Simulation summary

Q: What does self-consistent phonons (a learned potential corrected by r2SCAN+rVV10, on DFT's structure as the potential relaxed it when warm) give for orthorhombic indium monosulfide?
A: The vibrational free energy at 600 K from SCPH with an r2SCAN-corrected potential is -161.9 meV/atom, the equilibrium volume at 600 K (SCPH, r2SCAN-corrected MLIP) is 23.81 Å3/atom and the lattice anharmonicity σ at 600 K calculated by SCPH with an r2SCAN+rVV10-corrected machine-learning force field is 0.331.